Calculated properties

[r2SCAN+U+rVV10] Ti2ICl5 (Amm2, no. 38): net magnetic moment = 0.00 μB per formula unit
[r2SCAN-L] Au2MnGeSe4 (I-42m, no. 121) (remark: another spin order may be lower): magnetic moment = 4.95 μB/formula unit
[DFT-PBEsol] LaNi2As2 (I4/mmm): net moment per formula unit = 0.00 μB
[r2SCAN+rVV10] CuMg2AlSe4 (Pmn2_1, no. 31): total magnetic moment = 0.00 μB per formula unit